With Boltzmann equation in r2SCAN, we obtain for Sr3CaO4 [Cmmm] a proportion of the phonon thermal conductivity due to interband tunnelling at 300 K in r2SCAN of 4.52 %, a lattice thermal conductivity anisotropy ratio κ_max/κ_min at 300 K (BTE, r2SCAN) of 1.17, a minimum principal component of κph(300 K) from the BTE at the r²SCAN level of 6.28 W/m-K, a mean phonon Γ/ω (r2SCAN, 300 K) of 3.1 % and a κl,avg (300 K, phonon BTE, r2SCAN) of 6.91 W/m-K.